First-principles data

The (010) surface of Ba2ZnO3 in C2/c (ending in half a plane of Zn4O2 over Ba2O3, from the bulk band edges) was studied in HSE, where its surface electron affinity χ equals 0.48 eV.
Within r²SCAN, trigonal Ac₃LiB₂O₈ in P3̄m1 is found to have a Vzz(Li) of -0.13 ×10²¹ V/m², an electric field gradient asymmetry η at the lithium nucleus of 0.00, a size of the Li NMR quadrupolar coupling CQ of 0.125 MHz, a position of the highest-frequency peak in the lithium NQR spectrum of 0.063 MHz, a Vzz(B) of -0.49 ×10²¹ V/m² and an electric field gradient asymmetry η at the boron nucleus of 0.00.
hexagonal CdK₆Te₄ in P6₃mc was studied in r2SCAN+rVV10 shifted to the HSE06 gap, where its RI (long-wavelength limit) equals 2.06, its electronic contribution to the dielectric constant equals 4.25, its index of refraction at 589 nm equals 2.22, its long-wavelength refractive-index anisotropy equals 0.009, its Δn at 589 nm equals 0.006 and its direct absorption edge (α = 1 μm⁻¹) equals 2.51 eV.
Within r²SCAN, tetragonal WAgLiO₄ in I4̄ is found to have a CBM effective mass of 0.72 m_0.
Pt6SiGe3 in C2/m (+1.6% uniaxial strain along [100], other dimensions held) was studied in HSE, where its electronic density of states near the Fermi level (within about 0.2 eV) equals 0.301 states/eV per atom, its total energy per atom referenced to zero strain equals 3.308 meV atom⁻¹ and its applied uniaxial stress (σ > 0 for tension) equals 4.188 GPa.
Within r2SCAN+U ΔSCF, scaled to measurement, CaAl2O4 in P21/c is found to have an estimated E_abs (Ce³⁺, lowest 4f→5d) of 3.62 eV.
CaRh4Si2 in P42/mnm was studied in r²SCAN, where its average atomic basin volume of calcium from Bader analysis equals 12.4 Å³, its average atomic basin volume of rhodium from Bader analysis equals 17.5 Å³ and its average atomic basin volume of silicon from Bader analysis equals 12.9 Å³.
Within r²SCAN, amorphous B₃₇Ta₅W₅₈ (remark: a learned potential made the glass) is found to have a harmonic lattice specific heat CV at 500 K of 0.191 J g⁻¹ K⁻¹ and a harmonic lattice specific heat CV at 600 K of 0.196 J g⁻¹ K⁻¹.